Computed values

Task: estimate the r²SCAN+rVV10 result for C10H16Cl4CoN6O2 in C2/c.
Answer: Co atomic magnetic moment μ(Co) 2.48 μB

Task: estimate the r²SCAN+U result for CrMoF6 in R-3.
Answer: Cr atomic magnetic moment μ(Cr) 2.38 μB and Mo atomic magnetic moment μ(Mo) -1.75 μB

Q: What does DFT (r2SCAN) give for Hf3RuIr2 in Cmmm?
A: The Ru atomic magnetic moment μ(Ru) is 0.39 μB.

Q: What does DFT (r2SCAN) give for Nb2(PO4)3 in C2/c?
A: The Nb atomic magnetic moment μ(Nb) is 0.25 μB.

Q: What does DFT (r2SCAN) give for Y3Mn2Co7 in R-3m?
A: The Mn atomic magnetic moment μ(Mn) is 3.38 μB.

Task: estimate the DFT (r2SCAN) result for V2CrPt9 in P4/mmm.
Answer: V atomic magnetic moment μ(V) 1.50 μB and Cr atomic magnetic moment μ(Cr) 3.29 μB

Q: What does DFT (r2SCAN) give for LaY8 in Fmm2?
A: The La atomic magnetic moment μ(La) is -0.07 μB.

Q: What does r²SCAN+rVV10 give for C12H22CoO6 in P-1?
A: The Co atomic magnetic moment μ(Co) is 2.57 μB.

Task: estimate the DFT (r2SCAN) result for Nb3Fe5Co3Al in P3m1.
Answer: Co atomic magnetic moment μ(Co) 1.45 μB and Al atomic magnetic moment μ(Al) -0.08 μB

Task: estimate the DFT (r2SCAN) result for Sr8NiAu2 in C2/m.
Answer: Ni atomic magnetic moment μ(Ni) 0.07 μB

Task: estimate the DFT (r2SCAN) result for Ce3Tl in Pm-3m.
Answer: Ce atomic magnetic moment μ(Ce) 1.39 μB and Tl atomic magnetic moment μ(Tl) -0.13 μB

Task: estimate the r²SCAN+U result for CsFePdF6 in P312.
Answer: Fe atomic magnetic moment μ(Fe) 4.09 μB and Pd atomic magnetic moment μ(Pd) -1.42 μB

Q: What does DFT (r2SCAN) give for VFe3Rh4 in Pmma?
A: The V atomic magnetic moment μ(V) is -1.47 μB.

Q: What does r²SCAN+rVV10 give for Sr3Ca2Sb3 in P6_3/mcm?
A: The Sr atomic magnetic moment μ(Sr) is 0.06 μB.

Q: What does r²SCAN+U give for Li4MnAlO6 in C2?
A: The Mn atomic magnetic moment μ(Mn) is 2.52 μB.

Q: What does DFT (r2SCAN) give for Ca6Al2NF in Fm-3m?
A: The Al atomic magnetic moment μ(Al) is 0.12 μB.

Q: What does DFT (r2SCAN) give for KEuO2 in P6_3/mmc?
A: The Eu atomic magnetic moment μ(Eu) is 6.00 μB and the O atomic magnetic moment μ(O) is -0.10 μB.

Q: What does DFT (r2SCAN) give for Co5Ni in Cmmm?
A: The Ni atomic magnetic moment μ(Ni) is 0.74 μB.

Task: estimate the DFT (r2SCAN) result for V3WFe2 in P4/mmm.
Answer: W atomic magnetic moment μ(W) 0.28 μB and Fe atomic magnetic moment μ(Fe) 2.50 μB

Task: estimate the DFT (r2SCAN) result for WNi8 in I4/mmm.
Answer: W atomic magnetic moment μ(W) -0.06 μB

Task: estimate the DFT (r2SCAN) result for Fe3NiN in Cmcm.
Answer: Ni atomic magnetic moment μ(Ni) 0.95 μB and N atomic magnetic moment μ(N) 0.05 μB

Q: What does r²SCAN+U give for SrPuCl6 in R-3?
A: The Pu atomic magnetic moment μ(Pu) is 3.87 μB.

Task: estimate the DFT (r2SCAN) result for CeEu4S5 in I4/mmm.
Answer: Ce atomic magnetic moment μ(Ce) 1.05 μB

Q: What does DFT (r2SCAN) give for LaHg2 in P6/mmm?
A: The La atomic magnetic moment μ(La) is 0.12 μB.